{"formula": "BiInS3", "sg": "Cm", "xc": "r2SCAN+D3(BJ)", "unit cell volume (Z = 4) [Å³]": 488.6, "volume per atom [Å³]": 24.43}
{"formula": "GaAl4Sb5", "sg": "Cm", "xc": "MACE-MPA-0 (machine-learned potential)", "unit cell volume [Å³]": 597.8, "number of atoms in the cell": 20}
{"formula": "CrCu2S4", "sg": "I-42m", "xc": "rVV10", "unit cell volume [Å³]": 279.0, "number of formula units Z": 2, "volume per atom [Å³]": 19.93}
{"formula": "Ni6Ta2Mo2O17", "sg": "R32", "xc": "r2SCAN+U+rVV10", "unit cell volume (hexagonal axes, Z = 3) [Å³]": 946.1}
{"formula": "MnSc6Sb2", "sg": "P-62m", "xc": "r2SCAN meta-GGA", "unit cell volume [Å³]": 205.7, "number of formula units Z": 1}
{"formula": "Sn4Ti3ZrY8O28", "sg": "P2/m", "xc": "r2SCANh", "unit cell volume [Å³]": 542.1, "number of formula units Z": 1}
{"formula": "W3Ge2Si4", "sg": "C222", "xc": "HSE06 hybrid DFT", "unit cell volume (18 atoms) [Å³]": 249.0}
{"formula": "TaScCa2O6", "sg": "I4/m", "xc": "AM05", "unit cell volume [Å³]": 245.6, "number of atoms in the cell": 20}